Computed values

When Y2Zn7In (P-4m2) is calculated with r2SCAN, the reflectivity at 450 nm is 47 %, the reflectivity at 550 nm is 46 %, the reflectivity at 633 nm is 48 % and the reflectivity at 650 nm is 51 %.

When Fm-3m Al(111) on P4/mbm KAlF4(102), fit 3 is calculated with r²SCAN+rVV10 (remark: this method failed a lab check: work of separation), the work per unit area to separate the interface into two free surfaces is 0.198 J m⁻².

We ran r²SCAN+rVV10 on Rb3KS2 (P-4m2) and found that its E_above_hull is 17 meV per atom, its atomization energy per atom is 2.83 eV atom⁻¹ and its theoretical density is 2.69 g cm⁻³.

We ran HSE06 on a magnesium substitutional on actinium in Bi3AcS6 (P21/m) and found that its E(+/-) - E_VBM is 0.83 eV and its E_CBM - E(+/-) is 1.21 eV.

When Ga9Pt2Sr3 (Immm) is calculated with r2SCAN, the bandwidth of hyperbolic dispersion is 0.00 eV and the absorptive part ε_2 of the interband dielectric function averaged from 800 to 2500 nm is 42.

When Sn2In4Ba (Cmmm) is calculated with r2SCAN, the Ba-5d N(E_F) per eV per Ba atom is 0.46, the In-5s N(E_F) per eV per In atom is 0.15, the In-5p N(E_F) per eV per In atom is 0.29, the Sn-5s N(E_F) per eV per Sn atom is 0.066 and the Sn-5p N(E_F) per eV per Sn atom is 0.35.

When the (001) Cr2DySi2 surface (I4/mmm) (top layer Dy, then Si) is calculated with r2SCAN, the work function Φ is 2.8 eV.

We ran HSE06 on AgBiSrSe3 (Cmcm) and found that its m_e* is 0.28 m_e.

We ran linear response in r²SCAN on Sc3SbTe2 (C2/c) and found that its λ_ep is 0.35.

When CrTiTaO6 (P42nm) is calculated with r²SCAN+U, the maximum integrated spin magnetization within an atomic sphere is 2.42 μB and the relative energy of the lowest-lying non-altermagnetic spin structure (lowest altermagnet taken as zero) is -1.2 meV per magnetic atom.

We ran r2SCAN on a potassium substitutional on lanthanum in Bi5TiLa3 (P63/mcm) (1 of 12 replaced) and found that its ΔE_sub is 1.9 eV.

We ran r²SCAN with hybrid band edges on a film of amorphous In0.5Y0.5O1.29N0.14 on GaN (remark: a learned potential made the glass) and found that its barrier height for holes going from GaN to In0.5Y0.5O1.29N0.14 is 0.731 eV.

When a 2D sheet of TaVCSe2 (P3m1) (layer count 2) is calculated with r²SCAN+D3(BJ), the cleaving energy is 0.6 J m⁻².

When TiYAsO (P4/nmm) is calculated with r2SCAN, the ratio of absorption cross-section to particle volume for a small sphere suspended in water at wavelengths of 400 to 700 nm is 9.2 μm²/μm³ and the ratio of absorption cross-section to particle volume for a small sphere suspended in water at wavelengths of 700 to 1350 nm is 11 μm²/μm³.

We ran r2SCAN on Nb4CTe5 (C2/m) (remark: metallic, and in good metals electrons carry most of the heat) and found that its ratio of bulk to shear moduli (K/G) is 1.32, its longitudinal wave velocity is 3.58 km s⁻¹, its transverse speed of sound is 2.20 km s⁻¹, its Debye sound velocity v_D is 2.43 km s⁻¹, its Debye temp. is 254 K and its lower limit of lattice thermal conductivity is 0.55 W/m·K.

When a native zirconium interstitial in Zr7Ba2O16 (R-3) is calculated with r²SCAN with HSE06 band edges (remark: further charges may be stable), the 300 K emission peak width (FWHM) for capture of a VBM hole by the +3 charge state is 0.65 eV.

When Y in place of Ti at the interface of Ti5Si3(10-11) on Si(001) (0.56×10¹⁴ per cm²) is calculated with r2SCAN (remark: an idealized interface; this method failed its lab check), the dopant-induced shift of the electron Schottky barrier is -0.01 eV.

We ran r2SCAN on Ag2GaSn (P21/m) and found that its ε′(633 nm) is -20 and its imaginary part of the relative permittivity at 633 nm is 21.

We ran r²SCAN+rVV10 on PbAs2Te4 (C2/m) and found that its shear modulus is 20 GPa and its modulus of elasticity is 49 GPa.

We ran PBEsol on a zinc substitutional on silicon in cubic perovskite strontium metasilicate (1 of 8 replaced) and found that its computed widest band gap in the vicinity of the Fermi level is 3.467 eV and its computed E_gap (HOMO-LUMO) is 0.000 eV.

We ran r2SCAN on baddeleyite-type TiO2 (P21/c) and found that its theoretical density is 4.556 g cm⁻³, its average nearest-neighbor distance is 1.919 Å, its a is 4.810 Å, its b-axis lattice constant is 4.877 Å, its c-axis lattice parameter is 5.037 Å and its conventional-cell β is 99.85 °. Experimentally, TiO2 (P21/c) has a density of 4.72 g/cm³ (akaogiite).

When neutral titanium on the silicon site (next to 1 Ni, 3 Si and 3 Ti) in Ni2CoTi2Si10 (R-3m) (simulation box of 45 atoms) is calculated with LDA, the density of states within about 0.4 eV of the Fermi energy is 0.438 states/eV per atom, the total magnetic moment per cell is 0.000 μB and the maximum spin magnetic moment on a single atom is 0.000 μB.

When Ru2MnTa (P4/mmm) is calculated with r2SCAN, the wavenumber of the lowest-lying optical phonon at the Brillouin zone centre (negative if imaginary) is 128.2 cm^-1.

We ran MACE-MPA-0 (machine-learned potential) on L12 Ni3Fe (Pm-3m) and found that its wavenumber of the lowest-lying optical phonon at the Brillouin zone centre (negative if imaginary) is 194.8 cm^-1.